Computed values

Hg3C2H2 (I213) | HSE06+D3 | magnetic moment per formula unit 0.00 μB
magnesium tin nitride Mg4Sn2N (I4_1/amd) | r²SCAN | magnetic moment per formula unit 0.00 μB
calcium manganese vanadium oxide Ca2Mn2VO8 (C2) | GGA-PBEsol (remark: another spin order may be lower) | magnetic moment per formula unit 6.58 μB
strontium indium phosphide Sr3InP3 (Pnma) | r2SCAN+rVV10 | magnetic moment per formula unit 0.00 μB
Ti3Cr2Ge3 (P63/mcm) | r²SCAN | magnetic moment per formula unit 0.00 μB
radium nickel iodide RaNiI6 (R-3m) | r2SCAN+rVV10 | magnetic moment per formula unit 0.30 μB
lanthanum scandium niobium sulfide LaSc2NbS6 (R3) | r2SCAN+rVV10 (remark: the magnetic order is undecided) | magnetic moment per formula unit 0.05 μB
Mn-Ni-Al compound Mn2NiAl3 (P4/mmm) | MGGAC (remark: other calculations of this phase find no net moment) | magnetic moment per formula unit 5.95 μB
Ti4VSi3 (I4/mcm) | r²SCAN | magnetic moment per formula unit 0.00 μB
NbO2F (Cc) | r²SCAN | magnetic moment per formula unit 0.00 μB
Cr-Mo-Fe compound Cr3MoFe2 (Amm2) | GGA-PBEsol (remark: another spin order may be lower) | magnetic moment per formula unit 3.88 μB
Nb2CCl2 (R-3m) | r2SCAN+rVV10 | magnetic moment per formula unit 0.00 μB
Na3AlF6 (R3) | r²SCAN | magnetic moment per formula unit 0.00 μB
Fe3Pt3SbAs2 (P-62m) | GGA-PBEsol (remark: another spin order may be lower) | magnetic moment per formula unit 8.27 μB
Ti-W-Ni compound TiW2Ni (P4/nmm) | r²SCAN | magnetic moment per formula unit 0.00 μB
rocksalt LaSb | DFT-LDA | magnetic moment per formula unit 0.00 μB